Calculations on Al₂Ga₂N₃P [#8] with SOGGA yield an average DOS within approximately ±0.2 eV of the Fermi level of 0.041 states/eV per atom.